Computed values

Compound & Space group & Functional & Result \\
\hline
C2FeSc2 & No. 12 & PBEsol & cell volume 252.4 Å³; number of formula units Z 4; volume per atom 12.62 Å³ \\
Al2IrNb & No. 123 & PBEsol & cell volume 60.16 Å³; number of atoms in the cell 4 \\
Br2Cl2In3O4Sc & No. 42 & MACE-MPA-0+D3(BJ) (machine-learned potential) & cell volume 1005 Å³; number of formula units Z 4; volume per atom 20.94 Å³ \\
Ge2Si3Sn2 & No. 160 & BEEF-vdW & cell volume (hexagonal axes) 1086 Å³; number of atoms in the cell 42 \\